Q: What does r2SCAN+rVV10 give for (SeCl3)(AsF6) (P2_1/c, monoclinic)?
A: The volume of the unit cell is 796.0 Å³ and the number of formula units Z is 4.

Task: estimate the LDA result for Mg3ZnO2S2 (Pmm2).
Answer: volume of the unit cell 104.7 Å³, number of atoms in the cell 8 and volume per atom 13.09 Å³

Q: What does r2SCAN give for CsBiTe2 (R-3m, rhombohedral)?
A: The volume of the unit cell (hexagonal axes, 12 atoms) is 497.5 Å³.

Task: estimate the PBEsol result for SrZnH2F2 (Cmmm, orthorhombic).
Answer: volume of the unit cell 172.5 Å³ and number of atoms in the cell 12

Q: What does r2SCAN+U+rVV10 give for Li5CrI8 (Cmmm, orthorhombic)?
A: The volume of the unit cell (28 atoms) is 816.2 Å³.

Task: estimate the r2SCAN+rVV10 result for Na2HfSe3 (Fddd).
Answer: volume of the unit cell 2218 Å³, number of formula units Z 16 and volume per atom 23.10 Å³

Q: What does PBE give for Hf5Ge3 (P6_3/mcm, hexagonal)?
A: The volume of the unit cell is 308.2 Å³, the number of formula units Z is 2 and the volume per atom is 19.26 Å³.

Task: estimate the PBEsol+U result for TiO2 (Fd-3m).
Answer: volume of the unit cell 581.6 Å³ and number of atoms in the cell 24

Q: What does PBEsol give for Ni8Sb (I4/mmm, tetragonal)?
A: The volume of the unit cell is 202.5 Å³ and the number of formula units Z is 2.

Q: What does PBEsol give for FeCoNiZnN (Pmmm)?
A: The volume of the unit cell (Z = 1) is 51.05 Å³ and the volume per atom is 10.21 Å³.

Task: estimate the PBEsol result for CaGaH5 (F-43m).
Answer: volume of the unit cell (28 atoms) 258.4 Å³

Q: What does r2SCAN give for YZnSiN3 (Cc, monoclinic)?
A: The volume of the unit cell (Z = 4) is 296.5 Å³.

Task: estimate the r2SCAN result for lonsdaleite germanium.
Answer: volume of the unit cell (4 atoms) 91.19 Å³ and volume per atom 22.80 Å³

Q: What does r2SCAN give for ScTi2Ru3 (P-3m1, trigonal)?
A: The volume of the unit cell (6 atoms) is 89.88 Å³ and the volume per atom is 14.98 Å³.

Q: What does PBEsol give for Sn2Cd6Se6TeS (Imm2, orthorhombic)?
A: The volume of the unit cell is 747.7 Å³, the number of formula units Z is 2 and the volume per atom is 23.36 Å³.

Q: What does PET-OMAD-S (machine-learned potential) give for Cs2GeCl3Br (Fmm2, orthorhombic)?
A: The volume of the unit cell (Z = 4) is 945.4 Å³.

Task: estimate the r2SCAN+rVV10 result for In3AsS6 (P2_1/m, monoclinic).
Answer: volume of the unit cell (Z = 2) 442.4 Å³

Q: What does LDA give for LaInSe2 (Pmn21)?
A: The volume of the unit cell (8 atoms) is 203.4 Å³.

Task: estimate the MACE-MPA-0 (machine-learned potential) result for HfTaMn2 (P4/mmm, tetragonal).
Answer: volume of the unit cell (Z = 1) 60.01 Å³ and volume per atom 15.00 Å³

Task: estimate the r2SCAN result for Ca6MgNiPt (Immm, orthorhombic).
Answer: volume of the unit cell (36 atoms) 1068 Å³

Task: estimate the rVV10 result for LuGaTe3 (Cmc2_1, orthorhombic).
Answer: volume of the unit cell 677.8 Å³ and number of formula units Z 4

Q: What does r2SCAN give for LuZrN2 (P4/mmm)?
A: The volume of the unit cell (Z = 1) is 50.37 Å³.

Q: What does HSE06 give for K2LiAlP2 (Ibam)?
A: The volume of the unit cell is 551.8 Å³ and the number of formula units Z is 4.

Task: estimate the r2SCAN result for V4FeCo3Pt2Ni6 (C2, monoclinic).
Answer: volume of the unit cell 380.5 Å³, number of atoms in the cell 32 and volume per atom 11.89 Å³